When LaCo3B4O12 in R32 is calculated with SevenNet-0 (machine-learned potential), the unit cell volume (hexagonal axes, 60 atoms) is 621.5 Å³. We ran SevenNet-l3i5 (machine-learned potential) on ScGaO3 in R32 and found that its unit cell volume (hexagonal axes) is 330.5 Å³ and its number of atoms in the cell is 30. When Rb2PbZnF6 in Fm-3m is calculated with vdW-DF, the unit cell volume is 745.6 Å³, the number of atoms in the cell is 40 and the volume per atom is 18.64 Å³. When Ce7Ni3 in P63mc is calculated with rVV10, the unit cell volume is 493.8 Å³ and the number of atoms in the cell is 20. When CsGdOs4Si4 in P4/mmm is calculated with r2SCAN, the unit cell volume (Z = 1) is 208.6 Å³ and the volume per atom is 20.86 Å³. We ran PBEsol on ScWCo in Imma and found that its unit cell volume (Z = 4) is 185.6 Å³ and its volume per atom is 15.47 Å³. When Sn2HfGeN4 in Cm is calculated with r2SCAN-L, the unit cell volume (16 atoms) is 247.7 Å³. When Hf3AsN3 in C2/m is calculated with r2SCAN, the unit cell volume is 440.7 Å³ and the number of atoms in the cell is 28. We ran HSE03 on BaSr2Y in P4/mmm and found that its unit cell volume is 202.4 Å³ and its number of atoms in the cell is 4. We ran LDA on RbLaS2 in R-3m and found that its unit cell volume (hexagonal axes, Z = 3) is 347.4 Å³ and its volume per atom is 28.95 Å³. When Rb2SnCl4 in C2/m is calculated with r2SCAN, the unit cell volume (Z = 2) is 444.2 Å³ and the volume per atom is 31.73 Å³. We ran PET-OMAD-S (machine-learned potential) on Ga3AlO6 in Cm and found that its unit cell volume is 204.6 Å³ and its number of formula units Z is 2.